Calculated properties

BaSrTl6 (P4/mmm), wavelength: 633, thickness: 10 / PBE / chroma C*: 6 / solar-weighted absorptance of a planar surface: 19 % / daylight transmittance at a film thickness of 10 nm: 44 % / photon-energy span of the hyperbolic band: 0.00 eV / ΔR between polarizations at 633 nm: 0 points